| crystal | symmetry | system | functional | remark | result |
|---|---|---|---|---|---|
| KSb4F13 | I4/m | holes | HSE06 + SOC | The holes are so heavy that they may hop rather than move in bands, which the calculation assumes | max. power factor/τ (T = 300 K) 7.3 ×10¹⁰ W/(m K² s); max. power factor/τ (T = 600 K) 11 ×10¹⁰ W/(m K² s); max. power factor/τ (T = 900 K) 14 ×10¹⁰ W/(m K² s) |
| tetragonal MnCoMg6O8 | #123 | - | r2SCAN+U | - | highest lattice vibrational frequency 654 cm-1; highest long-wavelength LO phonon frequency ω_LO 652 cm-1; ⟨ω_ph⟩ 365 cm-1; Debye temperature from the mean lattice vibrational frequency 701 K; widest phononic band gap 11 cm-1; zero-point energy 67.9 meV atom⁻¹ |
| monoclinic InCsTe2 | #15 | - | hybrid DFT (HSE06) | - | calculated direct gap E_g^dir 2.31 eV |
| NiCuGaAl | F-43m | - | DFT (PBEsol) | - | density of states within about 0.2 eV of the Fermi energy 0.229 states/eV per atom; average v_F 10.52 10⁵ m/s; VRH shear modulus G 47.87 GPa; VRH Young's modulus 130.2 GPa; elastic tensor component C11 173.5 GPa; elastic tensor component C12 144.8 GPa |
| orthorhombic Li2Si3O7 | #57 | at a temperature of 600 K | DFT (r2SCAN) | - | cubic-to-harmonic force ratio in percent at classical thermal displacements 20; 4ph percentage of the scattering rate of heat-carrying modes 32; coherences' conductivity κ_C as a percentage of total lattice thermal conductivity 42 |
| NiPt12Ga3 | P4/mmm | - | DFT (r2SCAN) | - | ⟨V_Bader⟩(Ni) 9.9 Å³; ⟨V_Bader⟩(Pt) 16.3 Å³; ⟨V_Bader⟩(Ga) 10.2 Å³ |
| tetragonal ULi4O5 | #87 | S-for-O substitution, lattice site 8h, frac. coords 0.09 0.71 0, in the growth limit where the defect forms most readily | r2SCAN with HSE06 band edges | - | formation energy ΔE_f with the Fermi level at the center of the bandgap 1.57 eV |
| rhombohedral Ag8SF6 | #148 | p-type transport | HSE06 + SOC | - | max. power factor/τ (T = 300 K) 20 ×10¹⁰ W/(m K² s); max. power factor/τ (T = 600 K) 29 ×10¹⁰ W/(m K² s); max. power factor/τ (T = 900 K) 30 ×10¹⁰ W/(m K² s) |
| Ge3TeSe2 | P3m1 | - | r2SCAN+rVV10 | without LO-TO splitting | highest-frequency Γ mode without LO–TO splitting 204 cm-1 |
| rhombohedral GaCdAsS | #160 | wavelength: 530, thickness: 600, diameter: 10, bias: 0.5, gap: HSE06, bands: semilocal, electron mobility: 1200, hole mobility: 31 | a photodiode's simulation (drift-diffusion from r2SCAN+rVV10 and HSE06, with an input set by hand) | with an input set by hand | photodiode 3 dB bandwidth 68.29 GHz; QE at 530 nm 99 %; bandwidth × quantum efficiency 67.71 GHz; saturation photocurrent density 7239.2 A/cm² |
| monoclinic PTaO4 | #8 | - | DFT (PBEsol) | - | wavenumber of the lowest-lying optical phonon at the Brillouin zone centre (negative if imaginary) -429.2 cm-1; average electronic part of the relative permittivity 5.102; polarization-averaged long-wavelength refractive index 2.259 |
| luzonite-type In0.25Ga0.75N | - | at a temperature of 600 K | DFT (r2SCAN) | - | cubic-to-harmonic force ratio in percent at classical thermal displacements 20; 4ph percentage of the scattering rate of heat-carrying modes 12; coherences' conductivity κ_C as a percentage of total lattice thermal conductivity 1 |
| hexagonal SnZnSr | #194 | - | DFT (r2SCAN) | - | Sr 4d projected DOS at the Fermi level (states/eV per Sr atom) 0.24; Zn 3d projected DOS at the Fermi level (states/eV per Zn atom) 0.001; Sn 5s projected DOS at the Fermi level (states/eV per Sn atom) 0.001; Sn 5p projected DOS at the Fermi level (states/eV per Sn atom) 0.061 |
| monoclinic AgInSe2O8 | #12 | electron transport | HSE06 + SOC | - | Seebeck coefficient at 900 K and a carrier concentration of 1e+18 cm⁻³ -524 μV K⁻¹; Seebeck coefficient at 900 K and a carrier concentration of 1e+19 cm⁻³ -327 μV K⁻¹; Seebeck coefficient at 900 K and a carrier concentration of 1e+20 cm⁻³ -147 μV K⁻¹ |
| tetragonal Mn6GePo4 | #85 | - | hybrid DFT (HSE06) | - | calculated band gap E_g 0.8 eV |
| hexagonal La10Ge3P3 | #189 | - | DFT (r2SCAN) | - | V_zz(Ge) 4.74 ×10²¹ V/m²; EFG asymmetry parameter η at the Ge site 0.11; Ge quadrupolar coupling constant C_Q (absolute value) 22.4 MHz; frequency of the uppermost Ge NQR line 3.74 MHz; V_zz(P) 2.28 ×10²¹ V/m²; EFG asymmetry parameter η at the P site 0.72 |
| delta′-Ti2N | - | (001)-plane biaxial strain: +1% | MN15-L | - | density of states within about 0.2 eV of the Fermi energy 0.387 states/eV per atom |
| orthorhombic NaNpO4H2 | #19 | - | hybrid DFT (HSE06) | - | calculated band gap E_g 3.9 eV |
| tetragonal CoTa5Si2 | #115 | - | MS0 | - | formation energy from the elements -0.2 eV atom⁻¹ |
| MgCu2 (110)/In2O3 (110) | - | - | r2SCAN+rVV10 | this method failed a lab check: work of separation | work of separation 2.31 J m-2 |
| orthorhombic AgY2Ge | #38 | - | DFT (r2SCAN) | - | ⟨V_Bader⟩(Y) 17.2 Å³; ⟨V_Bader⟩(Ag) 30.7 Å³; ⟨V_Bader⟩(Ge) 31.5 Å³ |
| K2MgBe2Se4 | C2/m | - | r2SCAN shifted to the HSE06 gap | - | refractive index approximately perpendicular to (001) at a wavelength of 589 nm 2.21; refractive index along the b axis at 589 nm 2.25; principal refractive index at 589 nm (6° from a) 2.27 |
| La3B2N3 | P2/m | - | DFT (r2SCAN) | - | bulk modulus 110 GPa |
| vertical MoSTe/WSe2 heterostructure of monolayers | - | - | r2SCAN+rVV10 with HSE06 band edges | - | conduction band lineup (MoSTe measured from WSe2) 0.207 eV |
| tetragonal ZnCoMg4 | #140 | - | DFT (r2SCAN) | - | Co quadrupolar coupling constant C_Q (absolute value) 24.8 MHz; frequency of the uppermost Co NQR line 5.32 MHz; V_zz(Zn) -6.45 ×10²¹ V/m²; EFG asymmetry parameter η at the Zn site 0.00; Zn quadrupolar coupling constant C_Q (absolute value) 19.0 MHz; frequency of the uppermost Zn NQR line 5.71 MHz |
| orthorhombic MoNiO4 | #63 | - | r2SCAN+U | - | shear modulus G 45.8 GPa; Young's modulus 114 GPa; Poisson's ratio σ 0.25; calculated density 4.77 g/cm3; incompressibility K 70.6 GPa; universal anisotropy index A^U 0.40 |
| rhombohedral Ga4NAs2P | #160 | - | PET-OMat-S (machine-learned potential) | - | V/N 20 A^3/atom |
| RbKSe2 | P-62m | - | r2SCAN + SOC | - | spin splitting ΔE_VB 0.00 meV; spin splitting Δ_CB 0.00 meV |
| tetragonal PdLa2BaO5 (101) | #127 | outermost layer La, subsurface 2 O | DFT (r2SCAN) | - | surface energy 1.1 J m-2 |
| C13H10Br2N2O | C2/c | - | r2SCAN+rVV10 shifted to the HSE06 gap | - | static index of refraction (electronic only) 1.84; optical dielectric constant 3.39; refractive index at a wavelength of 589 nm 1.90; Δn(λ → ∞) 0.369; Δn at 589 nm 0.423; Abbe value 21 |
| CoHF3 | P21/c | - | r2SCAN+U+rVV10 shifted to the HSE06 gap | - | static index of refraction (electronic only) 1.47; optical dielectric constant 2.17; refractive index at a wavelength of 589 nm 1.48; Δn(λ → ∞) 0.032; Δn at 589 nm 0.033; Abbe value 78 |
| trigonal RuBaTeO6 | #149 | - | r2SCAN shifted to the HSE06 gap | - | calculated offset of the absorption onset above the band gap 0.03 eV; energy at which direct absorption first reaches 10 per micrometre 2.19 eV; optical absorption coefficient for vertical transitions at a wavelength of 589 nm 0.00 per μm; ideal solar cell efficiency η (thickness L = 0.5 μm, direct absorption) 17.7 % |